Calculated properties

Co2In2Ga (Immm) | r²SCAN | convex hull distance ΔE_hull: 69 meV atom⁻¹ | crystal binding energy relative to isolated atoms: 3.43 eV/atom | DOS at the Fermi level: 0.34 per eV per atom | unenhanced Sommerfeld coefficient γ: 4.00 mJ/(mol K²) | mass density: 8.59 g/cm³